Simulation summary

1. PtAu2Sn3 (space group R-3c, No. 167): r2SCAN ρ × λ (worst axis) 14.5 ×10⁻¹⁶ Ω m²
2. α-P3N5 (space group C2/c, No. 15), conduction-band electrons: r2SCAN with spin–orbit coupling thermopower S with 1e+18 carriers/cm³ at 600 K -688 uV/K, thermopower S with 1e+19 carriers/cm³ at 600 K -490 uV/K, thermopower S with 1e+20 carriers/cm³ at 600 K -293 uV/K
3. CoNi3Ga4 (space group I4/mmm, No. 139): r2SCAN ρ × λ (worst axis) 23.7 ×10⁻¹⁶ Ω m²
4. Zn3InAlO6 (space group R3m, No. 160): r2SCAN modulus of the aluminum nuclear quadrupole coupling e²Qq/h 8.95 MHz, highest zero-field quadrupole resonance frequency of the Al nuclei 2.69 MHz
5. ZrTiMoPd (space group F-43m): r2SCAN interband ε2 at 0.5 eV 84, interband ε2 at 0.75 eV 74, interband ε2 at 1 eV 68, interband ε2 at 1.25 eV 53, interband ε2 at 1.5 eV 40, interband ε2 at 2 eV 24
6. tetragonal PbTiO3 (space group P4mm, No. 99), Mo in an interstitial position: r2SCAN with HSE06 band edges (remark: further charges may be stable) no-phonon line energy for hole trapping by the defect in charge state +3 1.91 eV, average vibrational quantum for hole capture by a center of charge +3 79 meV, FWHM at 300 K of the luminescence from hole capture by a centre of charge +3 0.53 eV
7. CuC2N3 (space group Cmcm, No. 63), +2% strain along the [001] axis, no transverse cell relaxation: rev-vdW-DF2 electron effective mass m* 0.38 mₑ
8. FeCo2 (space group I4/mmm, No. 139): r2SCAN volume-normalised absorption cross-section of a small spherical particle in water over 400–700 nm 15 μm²/μm³, volume-normalised absorption cross-section of a small spherical particle in water over 700–1350 nm 5.5 μm²/μm³
9. ordered HfSe0.5S1.5 (space group P-3m1, No. 164): r2SCAN+rVV10 convex hull distance ΔE_hull 3 meV per atom, E_coh 5.96 eV per atom, density 6.36 g/cc, formation enthalpy with spin-orbit coupling -1.736 eV per atom
10. TaWN (space group P31m, No. 157), (10-10)-oriented surface, film 18.0 angstroms in thickness: MACE-MPA-0 (machine-learned potential) surface energy 2.3 J/m²
11. ordered V3Sn0.5Ge0.5 (space group Pm-3, No. 200): r2SCAN N_3d(EF) of V in states/(eV·V atom) 1.54, N_5s(EF) of Sn in states/(eV·Sn atom) 0.016, N_5p(EF) of Sn in states/(eV·Sn atom) 0.22, N_4s(EF) of Ge in states/(eV·Ge atom) 0.018, N_4p(EF) of Ge in states/(eV·Ge atom) 0.14
12. Im-3m Ta(110) contact to P2_12_12_1 GeF2(101): r2SCAN+rVV10 with HSE06 band edges (remark: this method failed a lab check: a barrier's change between two metals on one substrate) Schottky barrier height for electrons 1.66 eV, Schottky barrier height for holes 3.48 eV